r²SCAN+rVV10 run on bcc Na(111)/cubic PtSn₂(111) finished: ideal work of separation (W_sep) = 1.12 J/m², shortest nearest-neighbour distance across the interface = 2.96 angstrom, contact potential difference = -1.64 eV